trigonal sodium cadmium telluride (Na2CdTe2) (space group P3m1) was studied in PET-OMAD-S (machine-learned potential), where its cell volume V (Z = 1) equals 149.9 Å³.